First-principles data

crystal & theory & remark & result & measured \\
\hline
Ge–Si$_{1-x}$Ge$_x$ (x = 0.8125) heterointerface, strained to Ge (110) & HSE06 + SOC & - & electron barrier from the first layer into the second -0.041 eV; hole barrier from the first layer into the second 0.129 eV; calculated first layer's gap 0.716 eV; calculated second layer's gap 0.804 eV & - \\
Zn$_x$Cd$_{1-x}$Te (x = 0.3125)–Zn$_x$Cd$_{1-x}$Te (x = 0.8125) heterointerface, strained to Zn$_{0.375}$Cd$_{0.625}$Te (001) & HSE06 + SOC & - & electron barrier from the first layer into the second 0.253 eV; hole barrier from the first layer into the second -0.0887 eV; calculated first layer's gap 1.40 eV; calculated second layer's gap 1.57 eV & - \\
KNbO3/PbSnO3 on SrZrO3(001) & a dielectric-dependent hybrid + SOC & this method failed a lab check: barrier for electrons & electron barrier from the first layer into the second 0.492 eV & - \\
InP–In$_{0.9375}$Ga$_{0.0625}$As$_{0.8125}$P$_{0.1875}$ heterointerface, strained to InP (001) & HSE06 + SOC & - & electron barrier from the first layer into the second -0.382 eV; hole barrier from the first layer into the second -0.479 eV; calculated first layer's gap 1.384 eV; calculated second layer's gap 0.523 eV & - \\
AlAs$_{1-x}$P$_x$ (x = 0.5625)–Al$_{0.0625}$Ga$_{0.9375}$As$_{0.6875}$P$_{0.3125}$ heterointerface, strained to GaAs (001) & HSE06 + SOC & - & electron barrier from the first layer into the second 0.350 eV; hole barrier from the first layer into the second -0.636 eV; calculated first layer's gap 1.902 eV; calculated second layer's gap 1.616 eV & - \\
In0.5625Al0.4375As0.625P0.375/AlAs0.375Sb0.625 on In0.4375Al0.5625As(110) & HSE06 + SOC & - & electron barrier from the first layer into the second 0.119 eV; hole barrier from the first layer into the second -0.564 eV; calculated first layer's gap 1.62 eV; calculated second layer's gap 1.17 eV & - \\
In$_x$Ga$_{1-x}$As (x = 0.1875)–In$_x$Al$_{1-x}$P (x = 0.8125) heterointerface, strained to In$_{0.1875}$Ga$_{0.8125}$As (110) & HSE06 + SOC & - & electron barrier from the first layer into the second 0.390 eV; hole barrier from the first layer into the second 0.493 eV; calculated first layer's gap 0.980 eV; calculated second layer's gap 1.863 eV & - \\
Ba$_x$Pb$_{1-x}$HfO$_3$ (x = 0.5)–SrHfO$_3$ heterointerface, strained to BaSnO$_3$ (001) & a dielectric-dependent hybrid + SOC & this method failed a lab check: barrier for electrons & electron barrier from the first layer into the second 1.111 eV & - \\
β-Al$_{0.25}$In$_{0.25}$Ga$_{1.5}$O$_3$–β-Ga$_2$O$_3$ heterointerface, strained to β-Ga$_2$O$_3$ (010) & a dielectric-dependent hybrid + SOC & - & electron barrier from the first layer into the second -0.004 eV; calculated first layer's gap 5.016 eV; calculated second layer's gap 5.041 eV & - \\
CdTe/MgSe0.3125Te0.6875 on MgSe0.3125Te0.6875(110) & HSE06 + SOC & - & electron barrier from the first layer into the second 0.602 eV; hole barrier from the first layer into the second 0.991 eV; calculated first layer's gap 1.21 eV; calculated second layer's gap 2.80 eV & - \\
In$_x$Ga$_{1-x}$As (x = 0.6875)–In$_{0.8125}$Ga$_{0.1875}$As$_{0.0625}$P$_{0.9375}$ heterointerface, strained to InP (001) & HSE06 + SOC & - & electron barrier from the first layer into the second 0.434 eV; hole barrier from the first layer into the second 0.406 eV; calculated first layer's gap 0.477 eV; calculated second layer's gap 1.317 eV & - \\
Ge/CdS on In0.3125Ga0.6875As(110) & HSE06 + SOC & this method failed a lab check: barrier for electrons & electron barrier from the first layer into the second -0.0835 eV & the interface of Ge with CdS: conduction band offset = 0 eV (in size, amorphous Ge on cleaved CdS, photoemission) \\
GaP0.0625Sb0.9375/In0.75Al0.25P0.3125Sb0.6875 on GaSb(001) & HSE06 + SOC & - & electron barrier from the first layer into the second -0.033 eV; hole barrier from the first layer into the second 0.189 eV; calculated first layer's gap 0.529 eV; calculated second layer's gap 0.686 eV & - \\
In$_x$Al$_{1-x}$As (x = 0.75)–In$_{0.875}$Al$_{0.125}$As$_{0.9375}$P$_{0.0625}$ heterointerface, strained to InP (001) & HSE06 + SOC & - & electron barrier from the first layer into the second -0.147 eV; hole barrier from the first layer into the second -0.075 eV; calculated first layer's gap 0.878 eV; calculated second layer's gap 0.657 eV & - \\
AgNbO$_3$–CaHfO$_3$ heterointerface, strained to SrTiO$_3$ (001) & a dielectric-dependent hybrid + SOC & this method failed a lab check: barrier for electrons & electron barrier from the first layer into the second 3.30 eV & - \\
Si$_{1-x}$Ge$_x$ (x = 0.5625)–Si$_{1-x}$Sn$_x$ (x = 0.0625) heterointerface, strained to Si (001) & HSE06 + SOC & - & electron barrier from the first layer into the second -0.220 eV; hole barrier from the first layer into the second 0.332 eV; calculated first layer's gap 0.733 eV; calculated second layer's gap 0.846 eV & - \\